First-principles data

Al3PtNb2 [No. 65] | PET-OMAD-S (machine-learned potential) | conventional cell volume: 187.8 Å³ | number of formula units Z: 2
V4InCuS8 [No. 119] | r2SCAN | unit cell volume (Z = 2): 514.9 Å³ | volume per atom: 18.39 Å³
In3O5 [No. 1] | r2SCAN | unit cell volume (40 atoms): 531.6 Å³
Fe8NH [No. 123] | r2SCAN | volume of the unit cell: 206.0 Å³ | number of atoms in the cell: 20
PtBa [No. 194] | r2SCAN+rVV10 | unit cell volume: 119.5 Å³ | number of atoms in the cell: 4
SrSnO3 [Imma] | PBEsol | unit-cell volume (20 atoms): 264.9 Å³
Ga2Mg2S2Se3 [No. 164] | PET-OMat-S+D3(BJ) (machine-learned potential) | unit cell volume (9 atoms): 197.8 Å³
CdI2-type MgI2 | HSE06+D3 | unit cell volume: 96.78 Å³ | number of atoms in the cell: 3
Sc7Zr2S11 [C2/m] | r2SCAN+rVV10 | cell volume V (120 atoms): 2267 Å³
Al2O3 [P3121] | PET-OMAD-S (machine-learned potential) | unit cell volume: 184.0 Å³ | number of formula units Z: 3 | volume per atom: 12.26 Å³
Mo5SSe4Te5 [No. 156] | rev-vdW-DF2 | cell volume V (15 atoms): 337.3 Å³
GaMn4GeC2 [No. 187] | r2SCAN | cell volume: 90.48 Å³ | number of formula units Z: 1
PtTiSi [No. 62] | LDA | cell volume V (12 atoms): 171.1 Å³ | volume per atom: 14.26 Å³
Ba3Ge4As6 [P21/m] | r2SCAN+rVV10 | volume of the unit cell: 709.0 Å³ | number of atoms in the cell: 26
Y2La [No. 187] | PET-OMat-S (machine-learned potential) | cell volume V: 206.4 Å³ | number of formula units Z: 2 | volume per atom: 34.40 Å³
OsLaRb2O6 [No. 225] | MACE-MPA-0 (machine-learned potential) | unit-cell volume (40 atoms): 643.8 Å³